Computed values

orthorhombic As₂BeGa₂Te₂Zn [P222₁, #17] by DFT (r2SCAN) => static permittivity ε_s in the screened Coulomb potential of a point charge 11.8